[r²SCAN+rVV10] LaIrSi2P (space group I4mm): net magnetic moment = 0.00 μB/formula unit
[r²SCAN] Fe2Co (space group P-3m1): total magnetic moment = 7.3 μB per formula unit
[r²SCAN] Mn2FeSn (space group F-43m) (remark: another spin order may be lower): net moment = 9.27 μB/formula unit
[HSE06+D3] LiAlSn2S4 (space group P-1): magnetic moment = 0.00 μB per formula unit
[r²SCAN] Rb2K4Ni2O5 (space group P42/mnm): net moment = 0.00 μB/formula unit
[r²SCAN] Sc2TaN3 (space group P63/mmc): total magnetic moment per formula unit = 0.00 μB
[r²SCAN] RbScO2 (space group R-3m): net magnetic moment = 0.00 μB/formula unit
[PBE+U] Ba2AuVO6 (space group I4/mmm): net moment = 0.00 μB/formula unit
[r²SCAN] BaAu6As2 (space group P4/mmm): magnetic moment = 0.00 μB per formula unit
[r²SCAN] Nb6PtIn (space group Pm-3): magnetic moment per formula unit = 0.00 μB
[r²SCAN] Zr24W7N48Se (space group Cm): magnetic moment = 0.00 μB per formula unit
[r²SCAN] CsRbHfO3 (space group P21/m): net moment = 0.00 μB/formula unit
[r²SCAN] Ba4Fe4O11 (space group Amm2): total spin moment = 0.00 μB/formula unit
[HSE06] Ca2PtIrF8 (space group C2/m): net moment = 0.00 μB/formula unit
[r²SCAN] TiTa3Fe8 (space group R3m): magnetic moment = 15.49 μB/formula unit
[r²SCAN] Ba3Ti2Se6 (space group I4/mmm) (remark: doubtful; another spin order may be lower): net magnetic moment per f.u. = 1.81 μ_B
[r²SCAN+rVV10] Bi3AsTe3 (space group R3m): magnetic moment per formula unit = 0.00 μB
[r²SCAN] V2MoGe2 (space group P4/mbm) (remark: the magnetic order is undecided): magnetic moment = 1.14 μB/formula unit
[r²SCAN] Ba15V32Sb2O83(SeO3)15 (space group P1): net magnetic moment = 0.00 μB per formula unit
[r²SCAN+rVV10] Sc2SbTe (space group P63/mmc): magnetic moment per formula unit = 0.00 μB
[r²SCAN] Rh2HfAl (space group Fm-3m): magnetic moment per formula unit = 0.29 μB
[HSE06] CrRh2Sn (space group Fm-3m): net moment per formula unit = 4.18 μB
[r²SCAN+rVV10] CsAuAs2 (space group C2/m): net moment per formula unit = 0.00 μB
[PBE] Fe2Co3PdNi2 (space group Pmm2) (remark: another spin order may be lower): net magnetic moment = 12.06 μB per formula unit